Calculated properties

Calculations on ordered Hf0.5Ti0.5C [R-3m, rhombohedral] with DFT (r2SCAN) yield an electronic DOS at the Fermi energy of 0.12 per eV per atom. With DFT (r2SCAN), we obtain for Zr3RhSe [Cmcm] an electronic DOS at the Fermi energy of 0.42 per eV per atom. With DFT (r2SCAN), we obtain for Nb3B2S [P6_3/mmc, hexagonal] an electronic DOS at the Fermi energy of 0.35 per eV per atom. With DFT (r2SCAN), we obtain for ScMg5 [Cmmm, orthorhombic] an electronic DOS at the Fermi energy of 0.58 per eV per atom. Calculations on Ti2Pd8Zn [C2/m] with DFT (r2SCAN) yield an electronic DOS at the Fermi energy of 0.59 per eV per atom. Calculations on Sr2Pd3Zn6 [P-62m, hexagonal] with DFT (r2SCAN) yield an electronic DOS at the Fermi energy of 0.39 per eV per atom. With DFT (r2SCAN), we obtain for SrNi6Zn6 [Immm] an electronic DOS at the Fermi energy of 0.50 per eV per atom. With DFT (r2SCAN), we obtain for Zr3NiIrCuAl3 [P-6, hexagonal] an electronic DOS at the Fermi energy of 0.30 per eV per atom.